At the r2SCAN+U level, K2NiRh2O6 [C2/m] shows an effective hole mass along a direction 3° from the a axis of 2.1 m_0, a hole effective mass along b of 3.0 m_0 and a hole effective mass at 3 degrees from the direction perpendicular to the ab plane of 37 m_0.
At the r2SCAN+rVV10 level, C18H18Cl2F4N2Pd [P-1] shows an effective mass of holes in a direction inclined at 11° to [110] of 20 m_0.
According to r2SCAN+rVV10, Li3 S3 Se1 Ta1 [R3m] has an effective mass of holes in the a–b plane of 2.3 m_0 and a m*h,∥c of 2.9 m_0.
At the r2SCAN+rVV10 level, H2 Rb2 S4 Th1 [C2/m] shows a hole effective mass along b of 0.80 m_0, an effective hole mass along a direction 4° from the a axis of 5.0 m_0 and a hole effective mass at 4 degrees from the direction perpendicular to the ab plane of 27 m_0.
At the r²SCAN level, Gd3 O24 Y13 [C2] shows a mh* (⊥ bc plane) of 4.8 m_0, a hole effective mass along b of 6.8 m_0 and a m*h,∥c of 11 m_0.
At the r2SCAN+rVV10 level, Cr1 Li1 P2 Se6 [C2] shows a hole effective mass along b of 1.1 m_0, an effective mass of holes at 10° to the bc-plane normal of 1.3 m_0 and a hole effective mass at 10° from the c axis of 2.0 m_0.
According to r²SCAN, Na3As-type trisodium phosphide has an effective mass of holes in the a–b plane of 1.6 m_0 and a m*h,∥c of 6.0 m_0.
At the r²SCAN level, F5 O1 Rb2 Ta1 [I4mm] shows an effective mass of holes in the a–b plane of 31 m_0.
According to r2SCAN+rVV10, anhydrous oxalic acid [Pbca] has a m*h,a of 2.9 m_0, a hole effective mass along b of 4.5 m_0 and a m*h,∥c of 6.4 m_0.
According to r2SCAN+rVV10, C17H11NO4 [P-1] has an effective mass of holes in a direction inclined at 2° to [01−1] of 2.1 m_0 and an effective hole mass along a direction 4° from the a axis of 16 m_0.
At the r2SCAN+rVV10 level, ordered FeTe0.75S0.25 [P4mm] shows an effective mass of holes in the a–b plane of 0.84 m_0.
According to r2SCAN+rVV10, Ag2 Ca1 Te2 [P-3m1] has an effective mass of holes in the a–b plane of 0.49 m_0 and a m*h,∥c of 0.65 m_0.